Compound & Space group & Functional & Result \\
\hline
Al₁₂P₆As₃BiSb₂ & P1, no. 1 & PET-OMat-S+D3(BJ) (machine-learned potential) & cell volume V (24 atoms) 552.9 Å³ \\
N₄H₁₆NbW₃O₁₂ & I4̄m2, no. 119 & r2SCAN meta-GGA & unit-cell volume (Z = 2) 504.0 Å³ \\
NiTiSi & P6̄2m, no. 189 & r2SCAN meta-GGA & cell volume 116.5 Å³; number of formula units Z 3 \\
Ni3AuSn2Bi & P1 & PET-OMat-S (machine-learned potential) & unit cell volume (Z = 1) 128.5 Å³ \\